{"compound": "tetragonal Al1 Ca1 Cu1", "space_group": "I4/mmm", "method": "LDA (VWN)", "remark": "doubtful: it includes the strain energy of another functional's geometry", "ΔE (vs. P-62m phase) [meV atom⁻¹]": 17.78}